First-principles data

formula	space group	case	functional	remark	result
TiPtGe	P4/nmm	+2.25% biaxial strain in the (001) plane, other dimensions held	DFT (PBEsol)	-	density of states within about 0.2 eV of the Fermi level 0.350 states/eV per atom; energy relative to the unstrained cell 17.21 meV/atom; mean in-plane stress, positive in tension 6.568 GPa
MgZn3Se4	P-43m	-	r2SCAN meta-GGA	-	field gradient Vzz (Mg) 0.00 ×10²¹ V/m²; field gradient Vzz (Zn) -0.80 ×10²¹ V/m²; field gradient's asymmetry (Zn) 0.00; quadrupole coupling size (Zn) 2.35 MHz; highest NQR line (Zn) 0.705 MHz; field gradient Vzz (Se) -9.80 ×10²¹ V/m²
HfPdP	P-62m, No. 189	-	r2SCAN meta-GGA	-	elastic constant (C11) 263 GPa; elastic constant (C12) 137 GPa; elastic constant (C13) 128 GPa; elastic constant (C33) 252 GPa; elastic constant (C44) 85.1 GPa
Cu2ZnO4	Fd-3m, No. 227	(100) slab, terminated by a half layer of Zn, with 2 O beneath, from the bulk band edges	r2SCAN meta-GGA	-	surface ionization energy 6.11 eV
Ti6Sb2N	P-3m1, No. 164	-	r2SCAN meta-GGA	-	width of hyperbolic range 0.00 eV; mean interband ε2 from 800 to 2500 nm 40
PtSnSe	P2_13, No. 198	-	QSGW with the vertex	-	band gap by QSGW with the vertex 0.71 eV; least direct gap by QSGW with the vertex 1.01 eV
ZrAgGa	P-62m, No. 189	-	r2SCAN meta-GGA	-	elastic constant (C11) 199 GPa; elastic constant (C12) 71.3 GPa; elastic constant (C13) 103 GPa; elastic constant (C33) 161 GPa; elastic constant (C44) 90.1 GPa
C25H30Ag2B2F8N10O2	P1, No. 1	-	r2SCAN+rVV10	-	mean Bader basin volume (Ag) 20.3 Å³; mean Bader basin volume (B) 1.0 Å³; mean Bader basin volume (C) 9.0 Å³; mean Bader basin volume (O) 16.0 Å³; mean Bader basin volume (N) 13.2 Å³; mean Bader basin volume (H) 5.5 Å³
CaMg2Pd3	P4/mmm, No. 123	-	r2SCAN meta-GGA	metallic, and in good metals electrons carry most of the heat	bulk over shear modulus 4.09; longitudinal sound speed 4.17 km/s; transverse sound speed 1.79 km/s; mean sound speed 2.02 km/s; Debye temperature 232 K; minimum lattice thermal conductivity 0.64 W/(m K)
ScTiSbO6	P-31c	Ti vacancy, in the growth that favours it most	r2SCAN with HSE06 band edges	-	formation energy with Fermi level at valence band top (charge +4) 3.28 eV; formation energy with Fermi level at valence band top (charge +3) 4.08 eV; formation energy with Fermi level at valence band top (charge +1) 5.59 eV; formation energy with Fermi level at valence band top (charge 0) 7.14 eV; formation energy with Fermi level at valence band top (charge -1) 8.58 eV; formation energy with Fermi level at valence band top (charge -2) 10.12 eV
Sc4Cu3Ga	R-3m, No. 166	-	r2SCAN meta-GGA	-	formation energy -0.38 eV/atom
NiZnSi	Pnma, No. 62	-	r2SCAN meta-GGA	-	nearest neighbours (Ni–Si) 2.29 Å; nearest neighbours (Ni–Zn) 2.48 Å
TiRuIrSn	I-4m2, No. 119	-	PET-OMAD-S (machine-learned potential)	-	lowest optical phonon at the zone centre (negative if imaginary) 134.8 cm⁻¹
Pd7Au3Zn2	Fmmm	-	r2SCAN meta-GGA	-	field gradient Vzz (Zn) -1.00 ×10²¹ V/m²; field gradient's asymmetry (Zn) 0.20; quadrupole coupling size (Zn) 2.95 MHz; highest NQR line (Zn) 0.878 MHz
CeCoIn5	P4/mmm, No. 123	(100) slab, CeCoIn2-terminated, with 3 In beneath	r2SCAN meta-GGA	-	work function 3.67 eV
RaCaMgP2	Cmc2_1, No. 36	-	HSE06 hybrid DFT	-	calculated band gap 1.39 eV